Computed values

Q: What does r2SCAN+rVV10 shifted to the HSE06 gap give for C₅H₄Br₁₃Cu₅N (P1̄, No. 2)?
A: The calculated onset above band gap is 0.16 eV, the onset of direct absorption at 10 per μm is 2.02 eV and the efficiency of an ideal solar cell 0.5 μm thick by direct absorption is 22.2 %.

Q: What does r2SCAN meta-GGA give for Rh₃Sc₂Zn₂ (C2/m, No. 12)?
A: The mean Bader charge (Sc) is 1.58 e, the mean Bader charge (Rh) is -1.10 e and the mean Bader charge (Zn) is 0.08 e.